DFT results

* P4/nmm PbBrF(001) on I-42m Cu2CdSiTe4(001): r2SCAN+rVV10 interface separation energy 0.422 J/m², minimum atom–atom distance between film and substrate 2.62 Å, interfacial dipole 0.244 eV
* monoclinic Li5ReO6 (C2/m): r2SCAN meta-GGA B0 94 GPa
* monoclinic La2CoGa (P2_1/m): r2SCAN meta-GGA (remark: metallic, and in good metals electrons carry most of the heat) K/μ 4.33, vl 2.93 km s⁻¹, S-wave velocity VS 1.23 km s⁻¹, average sound velocity 1.39 km s⁻¹, Debye temperature 141 K, amorphous limit of the lattice thermal conductivity 0.35 W/mK
* glassy SnO2, W_Sn, mean over sites: r2SCAN meta-GGA (remark: the same calculation in HSE06 failed its lab check; a learned potential made the glass; only 1 of 6 sites gave a value) transition level ε(2+/0) measured from the VBM 1.95 eV
* monoclinic Li2Mn3TeO8 (C2/c): r2SCAN+U conduction-band effective mass at 5° from the a axis 3.1 m_e, b-axis electron effective mass 7.4 m_e, electron effective mass in a direction tilted 5 degrees from the perpendicular to the ab plane 19 m_e
* orthorhombic Sr2Ca3Mg3 (Immm): r2SCAN meta-GGA μ_Sr 0.07 μB
* GaTiO3 (P-31m): r2SCAN meta-GGA average volume per atom 13.4 Å^3/atom
* orthorhombic K3Fe2O4 (Fdd2): r2SCAN+U average frequency weighted by the K partial VDOS 143 cm^-1, average frequency weighted by the Fe partial VDOS 231 cm^-1, average frequency weighted by the O partial VDOS 356 cm^-1
* kesterite Cu2ZnSnSe4, Zn_Sn: r2SCAN with HSE06 band edges (remark: further charges may be stable) transition level ε(1-/2-) measured from the VBM 0.19 eV, transition level ε(1-/2-) measured down from the CBM 0.59 eV
* cubic InAs (110) on a chalcopyrite CuInTe2 (110) substrate: r2SCAN+rVV10 with HSE06 band edges (remark: this method missed its lab check) conduction band step from CuInTe2 to InAs -0.75 eV
* tetragonal Ti2NbAl5 (I4/mmm): r2SCAN meta-GGA ρλ product along the least favorable axis 18.5 ×10⁻¹⁶ Ω m²
* tetragonal Sr3BN3 (P4/mmm), H_i: r2SCAN with HSE06 band edges transition level ε(1+/0) measured down from the CBM 0.01 eV